DFT results

GGA-PBEsol run on ordered Zr0.5Ti0.5AuAl [C2/m] (remark: doubtful: the cell and its end members may not have kept one structure) finished: mixing enthalpy with respect to P63/mmc TiAuAl and P63/mmc ZrAuAl = -1.534 meV atom⁻¹